DFT results

Formula, Symmetry, Method, Result
MgAs₂O₆, P3̄1m, r2SCAN, α_e 1.55; stabilisation energy of the electron polaron 130 meV; electron polaron effective mass 0.53 m₀; averaged LO-phonon energy E_LO 82 meV
GeSi3, P-4m2, r2SCAN, α_e 0.000; stabilisation energy of the electron polaron 0.013 meV; electron polaron effective mass 0.31 m₀; Fröhlich polaron coupling constant for holes 0.000; h⁺ polaron binding energy 0.012 meV; effective mass of the hole polaron 0.26 m₀
CaC2, I4/mmm, r2SCAN, α_e 1.94; stabilisation energy of the electron polaron 97 meV; electron polaron effective mass 0.68 m₀; Fröhlich polaron coupling constant for holes 4.82; h⁺ polaron binding energy 252 meV; averaged LO-phonon energy E_LO 49 meV
BaGaAlTe4, P4/nbm, r²SCAN+rVV10 and r²SCAN, α_e 0.648; stabilisation energy of the electron polaron 14 meV; electron polaron effective mass 0.30 m₀; averaged LO-phonon energy E_LO 21 meV
Bi₂Si₂O₇, C2/m, r2SCAN, α_e 2.70; stabilisation energy of the electron polaron 165 meV; electron polaron effective mass 1.3 m₀; Fröhlich polaron coupling constant for holes 3.07; h⁺ polaron binding energy 189 meV; effective mass of the hole polaron 1.9 m₀
Sr(IO3)2·H2O, C2/c, r2SCAN, α_e 4.36; stabilisation energy of the electron polaron 164 meV; Fröhlich polaron coupling constant for holes 9.02; averaged LO-phonon energy E_LO 35 meV
In₄GeS₄, Pa3̄, r2SCAN, α_e 0.410; stabilisation energy of the electron polaron 14 meV; electron polaron effective mass 0.18 m₀; Fröhlich polaron coupling constant for holes 1.00; h⁺ polaron binding energy 34 meV; effective mass of the hole polaron 1.6 m₀
palladium(II) selenide (PdSe), P4₂/mbc, r2SCAN, α_e 0.066; stabilisation energy of the electron polaron 1.0 meV; electron polaron effective mass 0.36 m₀; Fröhlich polaron coupling constant for holes 0.117; h⁺ polaron binding energy 1.8 meV; effective mass of the hole polaron 1.2 m₀
germanium dioxide (GeO₂), Ama2, r2SCAN, α_e 1.92; stabilisation energy of the electron polaron 130 meV; electron polaron effective mass 0.71 m₀; Fröhlich polaron coupling constant for holes 7.05; averaged LO-phonon energy E_LO 66 meV
SrGe₆N₈, Imm2, r2SCAN, α_e 2.92; stabilisation energy of the electron polaron 118 meV; electron polaron effective mass 1.8 m₀; Fröhlich polaron coupling constant for holes 4.02; h⁺ polaron binding energy 167 meV; averaged LO-phonon energy E_LO 39 meV
scheelite-type scandium vanadate, -, r2SCAN, α_e 3.83; stabilisation energy of the electron polaron 314 meV; Fröhlich polaron coupling constant for holes 3.18; h⁺ polaron binding energy 257 meV
Na6PbO5, I4mm, r2SCAN, α_e 1.79; stabilisation energy of the electron polaron 97 meV; electron polaron effective mass 0.52 m₀; Fröhlich polaron coupling constant for holes 5.60; averaged LO-phonon energy E_LO 53 meV